DFT results

| compound | space group | system | method | result |
|---|---|---|---|---|
| ZnGa$_{2}$SiAs$_{4}$ | I$\bar{4}$2m | Sn$_{Ga}$ center | r²SCAN with HSE06 band edges | transition level above valence band (+1/0) 1.66 eV; transition level below conduction band (+1/0) 0.02 eV |
| Ti$_{2}$CSe | R3m | - | r²SCAN | resistivity times mean free path along worst axis 61.3 ×10⁻¹⁶ Ω m² |
| Ba$_{2}$Rh$_{2}$Ir$_{3}$B$_{4}$ | Fmmm | - | r²SCAN | calculated band gap 0.00 eV |
| Sr$_{3}$Pd$_{2}$P$_{4}$ | C2/m | - | r²SCAN | elastic constant (C44) 40.7 GPa; elastic constant (C55) 55.9 GPa; elastic constant (C66) 38.8 GPa; elastic constant (C15) -10.4 GPa; elastic constant (C25) -8.1 GPa; elastic constant (C35) -18.7 GPa |